Computed values

| formula | symmetry | system | functional | AMSET-predicted Seebeck coefficient α at 600 K for 10¹⁹ cm⁻³ electron doping [μV K⁻¹] | maximum n-type power factor at 600 K (AMSET) [μW/(cm K²)] | AMSET power factor at 600 K and optimal electron doping along the most favourable axis [μW/(cm K²)] | AMSET n-type PF_best/PF_worst at 600 K and the optimal doping for the best axis | maximum n-type thermoelectric figure of merit at 600 K for an assumed κL |
|---|---|---|---|---|---|---|---|---|
| AcP | Fm-3m | temperature: 600, bands: hse06, carriers: electrons, doping: 19 | AMSET without the carriers' screening of phonons (r²SCAN's bands fitted to HSE06's, with spin-orbit coupling) | -298 | 17.9 | 17.9 | 1.0 | 0.65 |
| tetragonal LuSc5Au6Sb8 | I-4, no. 82 | temperature: 600, bands: hse06, carriers: electrons, doping: 19 | AMSET without the carriers' screening of phonons (r²SCAN's bands fitted to HSE06's, with spin-orbit coupling) | -318 | 36.2 | 38.3 | 1.2 | 1.09 |
| rhombohedral InGaTeSe | R3m, no. 160 | temperature: 600, bands: hse06, carriers: electrons, doping: 19 | AMSET without the carriers' screening of phonons (r²SCAN's bands fitted to HSE06's, with spin-orbit coupling) | -332 | 24.6 | 25.1 | 1.0 | 0.91 |